We ran r2SCAN+rVV10 on monoclinic GaHf₂Te₄ (C2/m) and found that its permittivity at 633 nm (ε1) is 3.3 and its permittivity at 633 nm (ε2) is 10.

We ran DFT (r2SCAN) on tetragonal CaIrPtSi₂ (I4̄m2) and found that its permittivity at 633 nm (ε1) is -2.7 and its permittivity at 633 nm (ε2) is 18.

When cubic NiRh₇ (Fm3̄m) is calculated with DFT (r2SCAN), the permittivity at 633 nm (ε1) is -36 and the permittivity at 633 nm (ε2) is 29.

When monoclinic IrZnB (P2₁/m) is calculated with DFT (r2SCAN), the permittivity at 633 nm (ε1) is 9.7 and the permittivity at 633 nm (ε2) is 20.

We ran DFT (r2SCAN) on hexagonal TiRuAs (P6̄2m) and found that its permittivity at 633 nm (ε1) is 9.1 and its permittivity at 633 nm (ε2) is 28.

We ran DFT (r2SCAN) on tetragonal Ca₂NiAu₃Al₄ (P4̄m2) and found that its permittivity at 633 nm (ε1) is -8.8 and its permittivity at 633 nm (ε2) is 14.

When tetragonal La₂Zn₇Sn (P4̄m2) is calculated with DFT (r2SCAN), the permittivity at 633 nm (ε1) is -2.0 and the permittivity at 633 nm (ε2) is 22.

When orthorhombic Mg₄In₂Bi (Cmcm) is calculated with DFT (r2SCAN), the permittivity at 633 nm (ε1) is -11 and the permittivity at 633 nm (ε2) is 29.

When PrO (Fm-3m) is calculated with DFT (r2SCAN), the permittivity at 633 nm (ε1) is -10 and the permittivity at 633 nm (ε2) is 2.5.

When tetragonal BaCu₂Sn₂ (P4/nmm) is calculated with DFT (r2SCAN), the permittivity at 633 nm (ε1) is -5.2 and the permittivity at 633 nm (ε2) is 9.2.

We ran DFT (r2SCAN) on Ba2Mg4InGe3 (P-4m2) and found that its permittivity at 633 nm (ε1) is 9.4 and its permittivity at 633 nm (ε2) is 12.

We ran DFT (r2SCAN) on hexagonal LaCo₃Si₂ (P6/mmm) and found that its permittivity at 633 nm (ε1) is -2.5 and its permittivity at 633 nm (ε2) is 14.

We ran DFT (r2SCAN) on orthorhombic Fe₃B (Cmcm) and found that its permittivity at 633 nm (ε1) is -1.2 and its permittivity at 633 nm (ε2) is 22.

We ran DFT (r2SCAN) on tetragonal HfTiCu (I4mm) and found that its permittivity at 633 nm (ε1) is 5.9 and its permittivity at 633 nm (ε2) is 27.

When orthorhombic Ni₂RhGe (Fmmm) is calculated with DFT (r2SCAN), the permittivity at 633 nm (ε1) is -0.74 and the permittivity at 633 nm (ε2) is 32.

When WRh2Pt2 (C2/m) is calculated with DFT (r2SCAN), the permittivity at 633 nm (ε1) is -2.1 and the permittivity at 633 nm (ε2) is 45.